r2SCAN meta-GGA gives the (001) surface of CaBiO2F (P21/m) (ending in Bi over O) an empty surface states below conduction bottom of 1.15 eV and a tensile surface stress averaged over directions of 2.0 N/m.
r2SCAN meta-GGA gives the (121) orthorhombic LiCuVO4 surface (terminated by O over half a plane of Li and 3 O) an empty surface states below conduction bottom of 0.42 eV and a tensile surface stress averaged over directions of 2.2 N/m.
r2SCAN meta-GGA gives the (10-1) PtAu(SO4)2 surface (C2/m, No. 12) (terminated by O over 3 O) an empty surface states below conduction bottom of 0.38 eV and a tensile surface stress averaged over directions of 0.6 N/m.
r²SCAN+rVV10 gives the (201) surface of WO(P2O7) (C2/m) (ending in O over 2 O, P (out of OP), half a plane of W, O (out of OP), 2 O and O) an empty surface states below conduction bottom of 0.79 eV and a tensile surface stress averaged over directions of -0.3 N/m.
r²SCAN+U gives the (0001) surface of Sr3NiNb2O9 (P-3m1) (ending in half a plane of Ni over SrO3) an empty surface states below conduction bottom of 0.60 eV and a tensile surface stress averaged over directions of -1.0 N/m.
r2SCAN meta-GGA gives the (100) Ta2Pt3S8 surface (Pbam, No. 55) (terminated by S over Pt, S, S, Ta and S) an empty surface states below conduction bottom of 0.17 eV and a tensile surface stress averaged over directions of -0.2 N/m.
r2SCAN meta-GGA gives the (100) CuCd2(PO4)2 surface (P-1, No. 2) (terminated by half a plane of Cu over O) an empty surface states below conduction bottom of 0.58 eV and a tensile surface stress averaged over directions of 0.7 N/m.
r2SCAN meta-GGA predicts that the (01-15) ordered Mg0.75Zn0.25O surface (R-3m, No. 166) (terminated by half a plane of Zn over O) has an empty surface states below conduction bottom of 1.21 eV and a tensile surface stress averaged over directions of 1.4 N/m.